At the r²SCAN with HSE06 band edges level, P$_{\mathrm{N}}$ in alpha-SrCN$_2$ (4c site (0.42, 0.25, 0.32)) (remark: further charges may be stable) shows an emission width at 300 K (electron capture at charge +1) of 0.57 eV.
At the r²SCAN+rVV10 with HSE06 band edges level, N on Se's site in Ra2SrSe3 in P-3m1 (site 1b at 0 0 0.5) shows an emission width at 300 K (hole capture at charge -1) of 0.42 eV.
At the HSE06 hybrid DFT level, Mg$_{\mathrm{i}}$ in monoclinic ZrO$_2$ in P2$_1$/c (remark: further charges may be stable) shows an emission width at 300 K (hole capture at charge +1) of 0.63 eV.
At the r²SCAN+rVV10 with HSE06 band edges level, I$_{\mathrm{Se}}$ in AgBiP$_2$Se$_6$ in R$\bar{3}$ (at (0.0, 0.37, 0.63), Wyckoff 18f) (remark: further charges may be stable) shows an emission width at 300 K (hole capture at charge -1) of 0.37 eV.
At the r²SCAN with HSE06 band edges level, Si$_{\mathrm{Al}}$ in alumotantite (AlTaO$_4$) (remark: further charges may be stable) shows an emission width at 300 K (hole capture at charge 0) of 0.65 eV.
According to r²SCAN with HSE06 band edges, O vacancy in post-perovskite MgGeO3 in Cmcm (site 8f at 0 0.37 0.56) (remark: further charges may be stable) has an emission width at 300 K (hole capture at charge 0) of 0.74 eV.
At the r²SCAN with HSE06 band edges level, Li$_{\mathrm{Mg}}$ in MgTi$_2$O$_2$(PO$_4$)$_2$ in P2$_1$/c (remark: further charges may be stable) shows an emission width at 300 K (electron capture at charge 0) of 0.82 eV.
At the r²SCAN with HSE06 band edges level, S$_{\mathrm{i}}$ in antifluorite Na$_2$S (remark: further charges may be stable) shows an emission width at 300 K (hole capture at charge -2) of 0.44 eV.
At the r²SCAN with HSE06 band edges level, Ni on Al's site in Ca3Al2P4 in C2/c shows an emission width at 300 K (hole capture at charge -2) of 0.29 eV.
At the r²SCAN with HSE06 band edges level, Zr$_{\mathrm{La}}$ in LaSeF in P6$_3$/mmc (remark: further charges may be stable) shows an emission width at 300 K (hole capture at charge 0) of 0.43 eV.
At the r²SCAN with HSE06 band edges level, Fe$_{\mathrm{Si}}$ in β-Si$_3$N$_4$ shows an emission width at 300 K (hole capture at charge -2) of 0.60 eV.
According to HSE06 hybrid DFT, Se$_{\mathrm{P}}$ in β-ZnP$_2$ in P2$_1$/c (4e site (0.38, 0.57, 0.72)) has an emission width at 300 K (hole capture at charge 0) of 0.32 eV.
At the r²SCAN+rVV10 with HSE06 band edges level, Ti$_{\mathrm{Hf}}$ in 1T-HfS$_2$ in P$\bar{3}$m1 shows an emission width at 300 K (hole capture at charge -1) of 0.36 eV.
At the r²SCAN+rVV10 with HSE06 band edges level, Ga on W's site in 2H-WSe2 in P63/mmc (remark: further charges may be stable) shows an emission width at 300 K (electron capture at charge 0) of 0.16 eV.
According to r²SCAN with HSE06 band edges, Cl$_{\mathrm{O}}$ in Nb$_2$P$_4$O$_{15}$ in P2$_1$ (Wyckoff site 2a, x = 0.16, y = 0.21, z = 0.32) (remark: further charges may be stable) has an emission width at 300 K (hole capture at charge 0) of 0.74 eV.
According to r²SCAN+rVV10 with HSE06 band edges, Te$_{\mathrm{In}}$ in In$_2$MoO$_4$(TeO$_3$)$_2$ in P2$_1$/c (4e site (0.18, 0.74, 0.13)) (remark: further charges may be stable) has an emission width at 300 K (electron capture at charge +3) of 0.62 eV.
According to r²SCAN with HSE06 band edges, Mg$_{\mathrm{Y}}$ in zircon-type YVO$_4$ has an emission width at 300 K (electron capture at charge 0) of 0.54 eV.
According to r²SCAN with HSE06 band edges, Ga$_{\mathrm{Ge}}$ in AgAlGe$_2$O$_6$ in C2/c (remark: further charges may be stable) has an emission width at 300 K (electron capture at charge 0) of 0.65 eV.
According to r²SCAN with HSE06 band edges, F on O's site in alpha-Mg2V2O7 in P21/c (site 4e at 0.32 0.63 0.65) (remark: further charges may be stable) has an emission width at 300 K (hole capture at charge 0) of 0.71 eV.
According to r²SCAN with HSE06 band edges, F$_{\mathrm{i}}$ in Ca$_2$NF in Fd$\bar{3}$m has an emission width at 300 K (electron capture at charge 0) of 0.47 eV.
According to r²SCAN with HSE06 band edges, V$_{\mathrm{O}}$ in TiNb$_3$O$_6$ in R$\bar{3}$ (at (0.03, 0.21, 0.67), Wyckoff 18f) has an emission width at 300 K (electron capture at charge +1) of 0.33 eV.
According to r²SCAN with HSE06 band edges, Zr$_{\mathrm{La}}$ in La$_2$MgNiO$_6$ in R$\bar{3}$ (remark: further charges may be stable) has an emission width at 300 K (hole capture at charge 0) of 0.50 eV.
At the r²SCAN+rVV10 with HSE06 band edges level, Co$_{\mathrm{Y}}$ in CsYCdSe$_3$ in Cmcm shows an emission width at 300 K (electron capture at charge 0) of 0.43 eV.
At the r²SCAN with HSE06 band edges level, Ge$_{\mathrm{Cu}}$ in BaCu$_2$GeS$_4$ in P3$_1$21 shows an emission width at 300 K (hole capture at charge 0) of 0.37 eV.